Computed values

formula	symmetry	case	theory	average bond length from Zn to its 4 closest atoms [Å]
ordered Ba0.5Sr0.5Mg0.5Zn0.5Si	Pmm2	(1+1) SL	r2SCAN	2.722